crystal; space group; method; result
VCrMn2; P4/mmm; r2SCAN + SOC; "orbital moments (spins along c, V) -0.022 μB; orbital moments (spins along a, V) -0.021 μB"
CoRh3Ga2; P4/mmm; r2SCAN + SOC; "orbital moments (spins along c, Co) 0.106 μB; orbital moments (spins along a, Co) 0.191 μB"
Ca3FeN3; Cmcm, orthorhombic; r2SCAN + SOC; orbital moments (spins along c, Fe) -0.014 μB
C24H24Cl2CuN8O10; P-1, triclinic; r2SCAN + SOC; "orbital moments (spins along [−0.59 −0.69 1], Cu) 0.022 μB; orbital moments (spins along [−0.64 1 0.17], Cu) 0.025 μB"
Lu2FeGa8; P4/mmm; r2SCAN + SOC; orbital moments (spins along a, Fe) 0.067 μB
BiCrTe2; R-3m, rhombohedral; r2SCAN + SOC; "orbital moments (spins along c, Bi) -0.004 μB; orbital moments (spins along a, Cr) 0.023 μB"
FeGa3Ge2Y3; P-62m, hexagonal; r2SCAN + SOC; "orbital moments (spins along c, Y) -0.002 μB; orbital moments (spins along c, Fe) 0.062 μB; orbital moments (spins along a, Y) 0.000 μB; orbital moments (spins along a, Fe) 0.047 μB"
Au4ScV; P4/mmm, tetragonal; r2SCAN + SOC; orbital moments (spins along a, V) -0.042 μB
C2NbV; R-3m, rhombohedral; r2SCAN + SOC; orbital moments (spins along a, V) -0.004 μB
Co6Mn5V; Cmmm, orthorhombic; r2SCAN + SOC; "orbital moments (spins along b, V) -0.018 μB; orbital moments (spins along c, V) -0.016 μB"
Ni6PdPt2; P42/mnm, tetragonal; r2SCAN + SOC; "orbital moments (spins along c, Pt) 0.105 μB; orbital moments (spins along a, Pt) 0.100 μB"
Co2PdZr3; P4/mmm, tetragonal; r2SCAN + SOC; "orbital moments (spins along c, Co) 0.053 μB; orbital moments (spins along a, Co) 0.053 μB"
AuPd6V2; Fmmm, orthorhombic; r2SCAN + SOC; orbital moments (spins along c, Au) -0.007 μB
CGeTiV; P63mc, hexagonal; r2SCAN + SOC; "orbital moments (spins along c, V) -0.002 μB; orbital moments (spins along a, V) -0.006 μB"
K4VS4; P42/nmc; r2SCAN + SOC; "orbital moments (spins along c, V) -0.005 μB; orbital moments (spins along a, V) -0.021 μB"
Cr2MoPt8; C2/m, monoclinic; r2SCAN + SOC; orbital moments (spins along b, Cr) 0.071 μB